triclinic TaPt2B (#2) / DFT-r2SCAN / theoretical bandgap 0.00 eV
tetragonal Co3NiCu3 (100) surface (#107), thickness t = 5.0 Å / DFT-r2SCAN / work function 4.56 eV
tetragonal YPt3B (#99) / DFT-r2SCAN / bare plasma frequency ωpl 4.19 eV / Fermi-surface rms average of vF 7.84 ×10⁵ m/s / ρ0 × λ 23.5 ×10⁻¹⁶ Ω m² / min. plasma freq. 4.03 eV / maximum plasma energy ħω_p 4.50 eV / resistivity–mean free path product along the best axis 19.8 ×10⁻¹⁶ Ω m²
orthorhombic Lu2FeB6 (#55) / DFT-r2SCAN / imaginary part of the dielectric constant due to interband transitions at 0.5 eV 17 / imaginary part of the dielectric constant due to interband transitions at 0.75 eV 17 / imaginary part of the dielectric constant due to interband transitions at 1 eV 18 / imaginary part of the dielectric constant due to interband transitions at 1.25 eV 17 / imaginary part of the dielectric constant due to interband transitions at 1.5 eV 19 / imaginary part of the dielectric constant due to interband transitions at 2 eV 19